Calculated properties

[r²SCAN] KBO2 (R-3c): in-plane (ab) hole effective mass = 2.6 m_e, c-axis hole effective mass = 18 m_e
[r2SCAN+rVV10] Tl2ReO2F4 (C2/m): hole eff. mass (7° from a) = 20 m_e, effective hole mass parallel to b = 39 m_e, effective mass of holes at 7° to the ab-plane normal = 44 m_e
[r²SCAN] Zn2Sn3O8 (C2/m): effective mass of holes at 33° to the ab-plane normal = 1.2 m_e, effective hole mass parallel to b = 5.6 m_e
[r2SCAN+rVV10] C20H20S2 (P-1): hole effective mass along the a axis = 1.6 m_e
[r²SCAN] BaGa4O7 (Pmn21): c-axis hole effective mass = 2.2 m_e, effective hole mass parallel to b = 7.1 m_e
[r2SCAN+rVV10] Cs3RbTl2H6 (P-3m1): in-plane (ab) hole effective mass = 0.91 m_e, c-axis hole effective mass = 0.30 m_e
[r2SCAN+rVV10] C38H32As2 (C2): effective hole mass parallel to b = 14 m_e, mh* (15° from a*) = 28 m_e
[r2SCAN+rVV10] orthorhombic antiperovskite Sr3SiO: effective hole mass parallel to b = 0.25 m_e, c-axis hole effective mass = 0.26 m_e, hole effective mass along the a axis = 0.27 m_e